Within r²SCAN+U, PbFe3(P2O7)2 in P21/c is found to have a P–O nearest-neighbor distance of 1.51 Å, a Fe–O nearest-neighbor distance of 2.08 Å and a Pb–O nearest-neighbor distance of 2.61 Å.
Within r²SCAN, NbBeSi in Pnma, No. 62 is found to have a Be–Si nearest-neighbor distance of 2.21 Å and a Nb–Be nearest-neighbor distance of 2.62 Å.
BiAlTeO6 in P-31c was studied in r²SCAN, where its Al–O nearest-neighbor distance equals 1.91 Å, its Te–O nearest-neighbor distance equals 1.93 Å and its Bi–O nearest-neighbor distance equals 2.39 Å.
TlPaI₆ in C2/m, No. 12 was studied in r²SCAN+rVV10, where its Pa–I nearest-neighbor distance equals 2.93 Å and its Tl–I nearest-neighbor distance equals 3.41 Å.
BaNb₂N₄ in Cc, No. 9 was studied in r²SCAN, where its Nb–N nearest-neighbor distance equals 1.91 Å and its Ba–N nearest-neighbor distance equals 2.67 Å.
Rb₂B₄O₅(OH)₄·H₂O in P1̄, No. 2 was studied in r²SCAN, where its H–O nearest-neighbor distance equals 0.97 Å, its B–O nearest-neighbor distance equals 1.36 Å and its Rb–O nearest-neighbor distance equals 2.86 Å.
Pt2Bi3Te in P21 was studied in r²SCAN+rVV10, where its Pt–Te nearest-neighbor distance equals 2.73 Å and its Pt–Bi nearest-neighbor distance equals 2.77 Å.
clinopyroxene NaCrGe₂O₆ was studied in r²SCAN+U, where its Ge–O nearest-neighbor distance equals 1.72 Å, its Cr–O nearest-neighbor distance equals 1.96 Å and its Na–O nearest-neighbor distance equals 2.41 Å.
Fe2Pd5Pt4 in P2/m was studied in r²SCAN, where its Fe–Pd nearest-neighbor distance equals 2.56 Å, its Fe–Pt nearest-neighbor distance equals 2.59 Å and its smallest palladium–palladium separation d_min equals 2.72 Å.
Within r²SCAN, SrBiNpO₆ in P3̄1c, No. 163 is found to have a Np–O nearest-neighbor distance of 2.02 Å, a Bi–O nearest-neighbor distance of 2.34 Å and a Sr–O nearest-neighbor distance of 2.56 Å.
Pt2Ga5 in C2/c was studied in r²SCAN, where its Pt–Ga nearest-neighbor distance equals 2.50 Å.
Ag2Co3F8 in C2/m was studied in r²SCAN+U, where its Co–F nearest-neighbor distance equals 2.01 Å and its Ag–F nearest-neighbor distance equals 2.32 Å.
BaAgCd₂F₈ in P1̄, No. 2 was studied in r²SCAN, where its Ag–F nearest-neighbor distance equals 2.05 Å, its Cd–F nearest-neighbor distance equals 2.23 Å and its Ba–F nearest-neighbor distance equals 2.54 Å.
Within r²SCAN+rVV10, Y₆SiTe₃Se₂ in C2/m, No. 12 is found to have an Y–Si nearest-neighbor distance of 2.78 Å, an Y–Se nearest-neighbor distance of 2.89 Å and an Y–Te nearest-neighbor distance of 3.09 Å.
Zr₂Ni₂Rh in P4/mbm, No. 127 was studied in r²SCAN, where its smallest nickel–nickel separation d_min equals 2.38 Å, its Zr–Ni nearest-neighbor distance equals 2.53 Å and its Ni–Rh nearest-neighbor distance equals 2.74 Å.
Within r²SCAN+rVV10, Cs₃RuO₃ in Cmcm, No. 63 is found to have a Ru–O nearest-neighbor distance of 1.80 Å and a Cs–O nearest-neighbor distance of 2.94 Å.
LiCeI₄ in P2/m, No. 10 was studied in r²SCAN+rVV10, where its Li–I nearest-neighbor distance equals 3.03 Å and its Ce–I nearest-neighbor distance equals 3.08 Å.
Within r²SCAN, Ti₅Co₄Ag in P4/mmm, No. 123 is found to have a Ti–Co nearest-neighbor distance of 2.56 Å and a Ti–Ag nearest-neighbor distance of 2.91 Å.
Within r²SCAN, Sr₂AgAl₃Ge₄ in P4̄m2, No. 115 is found to have an Al–Ge nearest-neighbor distance of 2.51 Å, an Ag–Ge nearest-neighbor distance of 2.70 Å and a Sr–Ge nearest-neighbor distance of 3.41 Å.
YRu₂As₂ in I4/mmm, No. 139 was studied in r²SCAN, where its Ru–As nearest-neighbor distance equals 2.42 Å and its Y–As nearest-neighbor distance equals 3.21 Å.
AgCrPuO₆ in P3̄1c, No. 163 was studied in r²SCAN+U, where its Cr–O nearest-neighbor distance equals 1.94 Å, its Pu–O nearest-neighbor distance equals 2.02 Å and its Ag–O nearest-neighbor distance equals 2.31 Å.
Sc₄FeZn₃ in P4/mmm, No. 123 was studied in r²SCAN, where its Sc–Fe nearest-neighbor distance equals 2.79 Å and its Sc–Zn nearest-neighbor distance equals 2.87 Å.
Within r²SCAN, BaPd₃Ag₉ in C2/m, No. 12 is found to have a smallest silver–silver separation d_min of 2.72 Å, a Pd–Ag nearest-neighbor distance of 2.72 Å and a Ba–Ag nearest-neighbor distance of 3.35 Å.
BaAg₂In in R3̄m, No. 166 was studied in r²SCAN, where its Ag–In nearest-neighbor distance equals 2.84 Å and its Ba–Ag nearest-neighbor distance equals 3.35 Å.
Within r²SCAN+rVV10, C₁₄H₁₀O₂N₂Br₂ in P1̄, No. 2 is found to have a H–O nearest-neighbor distance of 1.00 Å, a C–H nearest-neighbor distance of 1.08 Å, a C–N nearest-neighbor distance of 1.30 Å, a C–O nearest-neighbor distance of 1.34 Å, a smallest carbon–carbon separation d_min of 1.38 Å and a C–Br nearest-neighbor distance of 1.91 Å.
Cs3NpCl6 in C2/m was studied in r²SCAN+rVV10, where its Np–Cl nearest-neighbor distance equals 2.73 Å and its Cs–Cl nearest-neighbor distance equals 3.32 Å.
Rh3PuO6 in Cmmm was studied in r²SCAN, where its Rh–O nearest-neighbor distance equals 1.98 Å and its Pu–O nearest-neighbor distance equals 2.28 Å.
Within r²SCAN, Zr2Se in C2/m is found to have a Zr–Se nearest-neighbor distance of 2.76 Å.
C₁₂H₁₉CuN₅O₂S in P1̄, No. 2 was studied in r²SCAN+rVV10, where its O–H nearest-neighbor distance equals 1.04 Å, its C–H nearest-neighbor distance equals 1.09 Å, its C–N nearest-neighbor distance equals 1.17 Å, its O–N nearest-neighbor distance equals 1.29 Å, its C–S nearest-neighbor distance equals 1.64 Å and its Cu–N nearest-neighbor distance equals 1.96 Å.
HAsTeO₅ in P2₁/c, No. 14 was studied in r²SCAN+rVV10, where its H–O nearest-neighbor distance equals 1.01 Å, its As–O nearest-neighbor distance equals 1.67 Å and its Te–O nearest-neighbor distance equals 1.90 Å.
La₆Se₅S in C2/m, No. 12 was studied in r²SCAN+rVV10, where its La–S nearest-neighbor distance equals 2.93 Å and its La–Se nearest-neighbor distance equals 3.02 Å.
C₃₀H₂₂F₁₀N₂O₄ in P1̄, No. 2 was studied in r²SCAN+rVV10, where its H–O nearest-neighbor distance equals 0.99 Å, its H–N nearest-neighbor distance equals 1.01 Å, its C–H nearest-neighbor distance equals 1.08 Å, its C–O nearest-neighbor distance equals 1.23 Å, its C–F nearest-neighbor distance equals 1.33 Å and its smallest carbon–carbon separation d_min equals 1.38 Å.